With r2SCAN+rVV10, we obtain for Ba2TeO5 (C2/c) a unit cell volume of 503.4 Å³ and a number of atoms in the cell of 32. Calculations on BaSrHg2Sb2 (P-3m1) with SOGGA yield a cell volume V of 179.5 Å³, a number of formula units Z of 1 and a volume per atom of 29.92 Å³. Calculations on La3Ag4Al2 (C2/m) with r²SCAN yield a unit cell volume of 440.6 Å³ and a number of formula units Z of 2. With MACE-MPA-0+D3(BJ) (machine-learned potential), we obtain for SrCa3Cd2O6 (C2) a unit-cell volume of 337.4 Å³ and a number of formula units Z of 2. With HSE06, we obtain for LiHf2Cl6 (P-31m) a volume of the conventional unit cell (Z = 1) of 196.8 Å³. With HISS, we obtain for La2PSb (R-3m) a conventional cell volume (hexagonal axes) of 373.8 Å³ and a number of atoms in the cell of 12. With PBE, we obtain for Al4TiC4 (P-3m1) a volume of the unit cell (Z = 2) of 203.0 Å³. With PBEsol, we obtain for Be3PAs (Pmm2) a volume of the unit cell (5 atoms) of 68.76 Å³. Calculations on PtSc7Cl12 (R-3) with r²SCAN yield a unit cell volume (hexagonal axes, 60 atoms) of 1432 Å³. With r2SCAN+rVV10, we obtain for Rb4CePm3S8 (R-3m) a cell volume (hexagonal axes) of 1384 Å³, a number of formula units Z of 3 and a volume per atom of 28.84 Å³. Calculations on ReCoCu2AuGe (Cm) with r²SCAN yield a cell volume of 1993 Å³ and a number of atoms in the cell of 144. Calculations on CaPd2O5 (P-1) with r²SCAN yield a unit cell volume of 206.2 Å³ and a number of formula units Z of 2.